DFT results

CdSb2Se4 (space group C2/m) (gap: HSE06, wavelength: 589, thickness: 500) was studied in r2SCAN with independent particles and HSE06's gap, at long wavelengths, where its independent-particle refractive index in the long-wavelength limit equals 3.36 and its independent-particle birefringence Δn in the long-wavelength limit equals 0.456.